According to HSE, Ag2Pd5Te (I4mm, #107) has a unit-cell volume (16 atoms) of 265.7 Å³.
According to r²SCAN, chalcopyrite-type ZnSiP2 has a unit-cell volume of 301.8 Å³, a number of atoms in the cell of 16 and a volume per atom of 18.86 Å³.
At the MS2 level, Al2Fe3Ti (P4/mmm, #123) shows a unit-cell volume of 73.06 Å³, a number of formula units Z of 1 and a volume per atom of 12.18 Å³.
According to r²SCAN, Cd5STe4 (R3m, #160) has a unit-cell volume (hexagonal axes) of 995.3 Å³ and a number of formula units Z of 3.
According to r²SCAN, zinc-blende AlP has a unit-cell volume (Z = 4) of 163.9 Å³ and a volume per atom of 20.49 Å³.
According to r²SCAN, Zn3MgO4 (P-4m2, #115) has a unit-cell volume of 94.39 Å³ and a number of atoms in the cell of 8.
At the r²SCAN level, Ge2NbN2 (P6_3/mmc, #194) shows a unit-cell volume (10 atoms) of 131.6 Å³.
According to GGA-PBEsol, Al2PdFe (P4/mmm, #123) has a unit-cell volume of 50.52 Å³ and a number of atoms in the cell of 4.
At the r²SCAN level, Be2Ir2Y (I4/mmm, #139) shows a unit-cell volume of 151.0 Å³ and a number of atoms in the cell of 10.
At the optB88-vdW level, Fe2BaSe3 (Pnma, #62) shows a unit-cell volume of 576.5 Å³ and a number of formula units Z of 4.
At the PBEsol+D3(BJ) level, GaCuBr4 (C2, #5) shows a unit-cell volume (Z = 2) of 314.4 Å³.
At the r²SCAN level, ReWC (P6_3mc, #186) shows a unit-cell volume (6 atoms) of 71.88 Å³.
According to r²SCAN, Al3GaSb4 (Cm, #8) has a unit-cell volume (16 atoms) of 470.3 Å³.
At the GGA-PBE level, ZrTiC2 (P4/mmm) shows a unit-cell volume of 46.92 Å³ and a number of formula units Z of 1.
At the r²SCAN level, AlLuB4 (Cmmm, #65) shows a unit-cell volume (24 atoms) of 234.2 Å³.
At the MACE-MPA-0 (machine-learned potential) level, MoZr3Si4 (Pm, #6) shows a unit-cell volume of 134.4 Å³ and a number of formula units Z of 1.
According to GAM, Cu2HgSnS2Se2 (P1) has a unit-cell volume (Z = 2) of 403.1 Å³.
At the MACE-MPA-0 (machine-learned potential) level, SnSc2 (P4/nmm, #129) shows a unit-cell volume of 144.3 Å³ and a number of formula units Z of 2.
According to GFN1-xTB (tight binding), SnGeSi14 (P-4m2, #115) has a unit-cell volume (16 atoms) of 361.9 Å³.
At the GGA-PBEsol level, Ni3Cu3Co2 (Pm, #6) shows a unit-cell volume of 85.75 Å³ and a number of atoms in the cell of 8.
According to r²SCAN, Ga3BAsBi3 (Cm) has a unit-cell volume (16 atoms) of 422.9 Å³.
According to HSE, Zn4Co5Ta (P4/mmm, #123) (remark: doubtful: the cell isn't fully relaxed) has a unit-cell volume of 135.1 Å³ and a number of atoms in the cell of 10.
At the r²SCAN level, Nb5Te4 (I4/m, #87) shows a unit-cell volume (Z = 2) of 399.4 Å³.
At the r²SCAN+rVV10 level, Pt2Mn3Te6I2 (P-3m1, #164) shows a unit-cell volume (Z = 1) of 376.9 Å³.
According to GGA-PBEsol, CrPSiO (Pmc21) (remark: not the ground state) has a unit-cell volume of 129.2 Å³ and a number of atoms in the cell of 8.
At the PET-MAD-S 1.6+D3(BJ) (machine-learned potential) level, Al3Ga2As5 (R3m, #160) shows a unit-cell volume (hexagonal axes) of 675.7 Å³ and a number of formula units Z of 3.
At the DFT-LDA level, rock-salt ZrN shows a unit-cell volume of 92.74 Å³ and a number of atoms in the cell of 8.
At the r²SCAN level, RhV (P2/m, #10) shows a unit-cell volume of 80.34 Å³ and a number of atoms in the cell of 6.
According to GGA-PBEsol, HgFr2F2Cl2 (I4/mmm, #139) has a unit-cell volume (14 atoms) of 395.3 Å³ and a volume per atom of 28.24 Å³.
At the r²SCAN level, Ir2ZrHf (Cmcm, #63) shows a unit-cell volume (16 atoms) of 289.4 Å³ and a volume per atom of 18.09 Å³.
At the GGA-PBEsol level, Cu2VGe (I4/mmm, #139) shows a unit-cell volume (Z = 2) of 101.9 Å³ and a volume per atom of 12.74 Å³.
According to r²SCAN, AlZnNO (Pca2_1, #29) has a unit-cell volume of 176.5 Å³ and a number of formula units Z of 4.